When CaPd$_2$Al$_4$ in P4$_2$/mnm is calculated with r2SCAN meta-GGA (remark: metallic, and in good metals electrons carry most of the heat), the ratio of bulk modulus to shear modulus is 3.96, the longitudinal speed of sound is 5.25 km/s, the v$_t$ is 2.28 km/s, the average sound velocity is 2.58 km/s, the θ$_{Debye}$ is 295 K and the minimum lattice thermal conductivity is 0.81 W/(m·K).
When C14H13NO4 in Pc is calculated with r²SCAN+rVV10, the ratio of bulk modulus to shear modulus is 3.07, the longitudinal speed of sound is 3.67 km/s, the v$_t$ is 1.75 km/s, the average sound velocity is 1.97 km/s, the θ$_{Debye}$ is 280 K and the minimum lattice thermal conductivity is 0.92 W/(m·K).
When YSc$_2$Fe$_9$ in R$\bar{3}$m is calculated with r2SCAN meta-GGA (remark: metallic, and in good metals electrons carry most of the heat), the ratio of bulk modulus to shear modulus is 1.82, the longitudinal speed of sound is 5.60 km/s, the v$_t$ is 3.15 km/s, the average sound velocity is 3.51 km/s, the θ$_{Debye}$ is 426 K and the minimum lattice thermal conductivity is 1.1 W/(m·K).
We ran r2SCAN meta-GGA on AgTe$_2$O$_6$ in P$\bar{3}$1m (remark: metallic, and in good metals electrons carry most of the heat) and found that its ratio of bulk modulus to shear modulus is 3.82, its longitudinal speed of sound is 4.19 km/s, its v$_t$ is 1.84 km/s, its average sound velocity is 2.08 km/s, its θ$_{Debye}$ is 256 K and its minimum lattice thermal conductivity is 0.75 W/(m·K).
We ran r²SCAN+rVV10 on CaScBi$_2$ in R$\bar{3}$m (remark: metallic, and in good metals electrons carry most of the heat) and found that its ratio of bulk modulus to shear modulus is 3.12, its longitudinal speed of sound is 3.12 km/s, its v$_t$ is 1.48 km/s, its average sound velocity is 1.67 km/s, its θ$_{Debye}$ is 160 K and its minimum lattice thermal conductivity is 0.35 W/(m·K).
When Ca$_2$ZrTiO$_6$ in P2$_1$/c is calculated with r2SCAN meta-GGA, the ratio of bulk modulus to shear modulus is 1.75, the longitudinal speed of sound is 8.43 km/s, the v$_t$ is 4.80 km/s, the average sound velocity is 5.33 km/s, the θ$_{Debye}$ is 693 K and the minimum lattice thermal conductivity is 1.9 W/(m·K).
We ran r2SCAN meta-GGA on Zr$_5$Pb$_3$Sb in P6$_3$/mcm (remark: metallic, and in good metals electrons carry most of the heat) and found that its ratio of bulk modulus to shear modulus is 1.67, its longitudinal speed of sound is 4.44 km/s, its v$_t$ is 2.56 km/s, its average sound velocity is 2.84 km/s, its θ$_{Debye}$ is 297 K and its minimum lattice thermal conductivity is 0.65 W/(m·K).
We ran r2SCAN meta-GGA on Ba$_3$P$_6$O$_6$N$_8$ in P$\bar{3}$ and found that its ratio of bulk modulus to shear modulus is 1.64, its longitudinal speed of sound is 6.26 km/s, its v$_t$ is 3.63 km/s, its average sound velocity is 4.03 km/s, its θ$_{Debye}$ is 509 K and its minimum lattice thermal conductivity is 1.4 W/(m·K).
When SrFe$_2$C$_2$ in I4/mmm is calculated with r2SCAN meta-GGA (remark: metallic, and in good metals electrons carry most of the heat), the ratio of bulk modulus to shear modulus is 1.52, the longitudinal speed of sound is 5.84 km/s, the v$_t$ is 3.46 km/s, the average sound velocity is 3.83 km/s, the θ$_{Debye}$ is 485 K and the minimum lattice thermal conductivity is 1.3 W/(m·K).
We ran r²SCAN+rVV10 on Ba$_4$HfAs$_4$ in P4$_2$/nmc and found that its ratio of bulk modulus to shear modulus is 2.37, its longitudinal speed of sound is 3.42 km/s, its v$_t$ is 1.78 km/s, its average sound velocity is 1.99 km/s, its θ$_{Debye}$ is 181 K and its minimum lattice thermal conductivity is 0.36 W/(m·K).
When Pd$_2$PtCu$_5$ in I4/mmm is calculated with r2SCAN meta-GGA (remark: metallic, and in good metals electrons carry most of the heat), the ratio of bulk modulus to shear modulus is 3.39, the longitudinal speed of sound is 4.65 km/s, the v$_t$ is 2.14 km/s, the average sound velocity is 2.41 km/s, the θ$_{Debye}$ is 306 K and the minimum lattice thermal conductivity is 0.90 W/(m·K).
We ran r2SCAN meta-GGA on Sc4CoRu2In in R-3m (remark: metallic, and in good metals electrons carry most of the heat) and found that its ratio of bulk modulus to shear modulus is 2.71, its longitudinal speed of sound is 5.11 km/s, its v$_t$ is 2.54 km/s, its average sound velocity is 2.85 km/s, its θ$_{Debye}$ is 327 K and its minimum lattice thermal conductivity is 0.84 W/(m·K).
When NaCa2Al2(PO4)2(OH)F4·2H2O in P21/m is calculated with r2SCAN meta-GGA, the ratio of bulk modulus to shear modulus is 1.73, the longitudinal speed of sound is 7.01 km/s, the v$_t$ is 4.00 km/s, the average sound velocity is 4.45 km/s, the θ$_{Debye}$ is 618 K and the minimum lattice thermal conductivity is 1.8 W/(m·K).
When YRh$_3$In$_2$ in P$\bar{3}$m1 is calculated with r2SCAN meta-GGA (remark: metallic, and in good metals electrons carry most of the heat), the ratio of bulk modulus to shear modulus is 2.46, the longitudinal speed of sound is 4.82 km/s, the v$_t$ is 2.47 km/s, the average sound velocity is 2.77 km/s, the θ$_{Debye}$ is 318 K and the minimum lattice thermal conductivity is 0.81 W/(m·K).
We ran r²SCAN+rVV10 on PbThI$_6$ in P$\bar{3}$1c and found that its ratio of bulk modulus to shear modulus is 2.14, its longitudinal speed of sound is 2.30 km/s, its v$_t$ is 1.23 km/s, its average sound velocity is 1.37 km/s, its θ$_{Debye}$ is 116 K and its minimum lattice thermal conductivity is 0.21 W/(m·K).
When Li(O$_2$)$_4$ in R$\bar{3}$m is calculated with r2SCAN meta-GGA (remark: metallic, and in good metals electrons carry most of the heat), the ratio of bulk modulus to shear modulus is 1.74, the longitudinal speed of sound is 4.10 km/s, the v$_t$ is 2.34 km/s, the average sound velocity is 2.60 km/s, the θ$_{Debye}$ is 337 K and the minimum lattice thermal conductivity is 0.93 W/(m·K).
When Y$_2$RhSi$_3$ in Fmmm is calculated with r2SCAN meta-GGA (remark: metallic, and in good metals electrons carry most of the heat), the ratio of bulk modulus to shear modulus is 1.59, the longitudinal speed of sound is 6.30 km/s, the v$_t$ is 3.68 km/s, the average sound velocity is 4.09 km/s, the θ$_{Debye}$ is 454 K and the minimum lattice thermal conductivity is 1.1 W/(m·K).
We ran r²SCAN+rVV10 on K$_2$CuBr$_3$ in Pnma and found that its ratio of bulk modulus to shear modulus is 1.94, its longitudinal speed of sound is 3.14 km/s, its v$_t$ is 1.73 km/s, its average sound velocity is 1.93 km/s, its θ$_{Debye}$ is 188 K and its minimum lattice thermal conductivity is 0.39 W/(m·K).
When Ba2RhAuGa in P4/nmm is calculated with r2SCAN meta-GGA (remark: metallic, and in good metals electrons carry most of the heat), the ratio of bulk modulus to shear modulus is 1.90, the longitudinal speed of sound is 2.74 km/s, the v$_t$ is 1.52 km/s, the average sound velocity is 1.69 km/s, the θ$_{Debye}$ is 160 K and the minimum lattice thermal conductivity is 0.32 W/(m·K).
We ran r2SCAN meta-GGA on Mn$_3$Pt$_4$Au in Pmmm (remark: metallic, and in good metals electrons carry most of the heat) and found that its ratio of bulk modulus to shear modulus is 2.31, its longitudinal speed of sound is 4.34 km/s, its v$_t$ is 2.27 km/s, its average sound velocity is 2.54 km/s, its θ$_{Debye}$ is 306 K and its minimum lattice thermal conductivity is 0.81 W/(m·K).
When V3Rh2Ir3 in Immm is calculated with r2SCAN meta-GGA (remark: metallic, and in good metals electrons carry most of the heat), the ratio of bulk modulus to shear modulus is 2.15, the longitudinal speed of sound is 5.69 km/s, the v$_t$ is 3.05 km/s, the average sound velocity is 3.41 km/s, the θ$_{Debye}$ is 424 K and the minimum lattice thermal conductivity is 1.1 W/(m·K).
We ran r2SCAN meta-GGA on PuOsB4 in Pbam (remark: metallic, and in good metals electrons carry most of the heat) and found that its ratio of bulk modulus to shear modulus is 1.22, its longitudinal speed of sound is 6.31 km/s, its v$_t$ is 3.95 km/s, its average sound velocity is 4.35 km/s, its θ$_{Debye}$ is 595 K and its minimum lattice thermal conductivity is 1.7 W/(m·K).
When AgAu$_3$S$_2$ in R$\bar{3}$m is calculated with r²SCAN+rVV10, the ratio of bulk modulus to shear modulus is 6.67, the longitudinal speed of sound is 2.46 km/s, the v$_t$ is 0.87 km/s, the average sound velocity is 0.99 km/s, the θ$_{Debye}$ is 104 K and the minimum lattice thermal conductivity is 0.29 W/(m·K).
We ran r2SCAN meta-GGA on Zr2Pd3Zn in P4mm (remark: metallic, and in good metals electrons carry most of the heat) and found that its ratio of bulk modulus to shear modulus is 3.17, its longitudinal speed of sound is 4.82 km/s, its v$_t$ is 2.27 km/s, its average sound velocity is 2.56 km/s, its θ$_{Debye}$ is 295 K and its minimum lattice thermal conductivity is 0.78 W/(m·K).